First-principles data

Formula & Space group & Method & Remark & Net magnetic moment [μB/formula unit] \\
\hline
Sr3Bi2O & Pbam & r²SCAN & - & 0.00 \\
manganese platinum fluoride (MnPtF6) & R-3 & r2SCAN+U+rVV10 & - & 0.00 \\
hexagonal MnNiGe & - & r²SCAN & other calculations of this phase find no net moment & 3.67 \\
yttrium nickel gallium germanide (Y6NiGa3Ge2) & P21/m & r²SCAN & the magnetic order is undecided & 1.39 \\